First-principles data

| formula | symmetry | functional | remark | bulk/shear modulus ratio | longitudinal sound velocity vL [km s⁻¹] | shear wave velocity [km s⁻¹] | average speed of sound [km s⁻¹] | Debye characteristic temperature [K] | κL,min [W/m·K] |
|---|---|---|---|---|---|---|---|---|---|
| orthorhombic CuNi | Pmma | r2SCAN | metallic, and in good metals electrons carry most of the heat | 2.81 | 5.46 | 2.68 | 3.01 | 404 | 1.2 |
| PdS2O5 | Cmcm | r2SCAN+rVV10 | - | 2.90 | 2.81 | 1.36 | 1.53 | 189 | 0.53 |
| TlAs4O6Br | P6/mmm | r2SCAN+rVV10 | - | 1.96 | 3.93 | 2.16 | 2.41 | 274 | 0.67 |
| tetragonal Ag₄Ba₂InZn₃ | P4̄m2 | r2SCAN | metallic, and in good metals electrons carry most of the heat | 4.73 | 3.05 | 1.24 | 1.40 | 144 | 0.37 |
| triclinic Nb₄ScTa | P1̄ | r2SCAN | metallic, and in good metals electrons carry most of the heat | 4.23 | 4.59 | 1.95 | 2.20 | 247 | 0.67 |
| monoclinic InLa₂PtZn | P2₁/m | r2SCAN | metallic, and in good metals electrons carry most of the heat | 2.23 | 3.35 | 1.77 | 1.98 | 199 | 0.44 |
| tetragonal Ge₄PtRh₃Y₂ | P4̄m2 | r2SCAN | metallic, and in good metals electrons carry most of the heat | 3.10 | 4.90 | 2.33 | 2.62 | 299 | 0.78 |
| La4SiO8 | Pnma | r2SCAN | - | 2.68 | 5.50 | 2.75 | 3.08 | 368 | 0.99 |
| rhombohedral Ca₂NiPd₃ | R3̄m | r2SCAN | metallic, and in good metals electrons carry most of the heat | 2.43 | 4.74 | 2.45 | 2.74 | 312 | 0.79 |
| Ba2CaWO6 | Fm-3m | r2SCAN | - | 1.76 | 5.74 | 3.26 | 3.63 | 439 | 1.1 |
| hexagonal LaPd₃Pt₂ | P6/mmm | r2SCAN | metallic, and in good metals electrons carry most of the heat | 2.81 | 4.30 | 2.11 | 2.37 | 267 | 0.68 |
| tetragonal Rh₃Ti₂Zr | P4/mmm | r2SCAN | metallic, and in good metals electrons carry most of the heat | 3.34 | 5.48 | 2.54 | 2.86 | 340 | 0.94 |
| hexagonal CrLa₅Pb₃ | P6̄2m | r2SCAN | metallic, and in good metals electrons carry most of the heat | 3.21 | 2.95 | 1.38 | 1.56 | 145 | 0.31 |
| orthorhombic Hf₅ScZr₂ | Fmm2 | r2SCAN | metallic, and in good metals electrons carry most of the heat | 1.74 | 4.14 | 2.36 | 2.62 | 276 | 0.61 |
| tetragonal ordered CaIn₀.₂Ga₀.₈ | P4/mmm | r2SCAN | metallic, and in good metals electrons carry most of the heat | 1.48 | 4.45 | 2.66 | 2.94 | 299 | 0.63 |
| langasite Ba₃Co₃O₁₄P₂Te | - | r2SCAN+U | - | 2.67 | 5.05 | 2.52 | 2.83 | 345 | 0.95 |
| tetragonal ordered TiIn₀.₇₅Ga₀.₂₅ | P4/mmm | r2SCAN | metallic, and in good metals electrons carry most of the heat | 1.63 | 5.20 | 3.02 | 3.35 | 379 | 0.90 |
| CsHgCl3 | P32 | r2SCAN+rVV10 | - | 2.17 | 2.46 | 1.31 | 1.47 | 139 | 0.29 |
| tetragonal Ge₂La₅Si | I4/mcm | r2SCAN | metallic, and in good metals electrons carry most of the heat | 1.96 | 3.75 | 2.07 | 2.30 | 224 | 0.47 |
| CrGa | R-3m | r2SCAN | metallic, and in good metals electrons carry most of the heat | 1.53 | 4.96 | 2.93 | 3.25 | 393 | 1.0 |
| monoclinic GeInSn₂Te₄ | P2/m | r2SCAN+rVV10 | metallic, and in good metals electrons carry most of the heat | 1.97 | 3.55 | 1.95 | 2.18 | 209 | 0.43 |
| orthorhombic Ga₄IrMg | Pmma | r2SCAN | metallic, and in good metals electrons carry most of the heat | 2.34 | 4.37 | 2.28 | 2.55 | 294 | 0.75 |
| Y2IrSi | P21/m | r2SCAN | metallic, and in good metals electrons carry most of the heat | 3.23 | 4.28 | 2.00 | 2.26 | 239 | 0.58 |
| Mg3Rh2Ag | Cmmm | r2SCAN | metallic, and in good metals electrons carry most of the heat | 1.84 | 5.20 | 2.92 | 3.25 | 388 | 0.99 |